Compound & Symmetry & Functional & Lowest zone-centre optic mode frequency (negative when imaginary) [cm⁻¹] \\
\hline
orthorhombic In$_{3}$Ru$_{6}$TaZr$_{2}$ & #65 & DFT (PBEsol) & 107.4 \\
SnSe2 & R3m & r2SCAN+D3(BJ) & 56.79 \\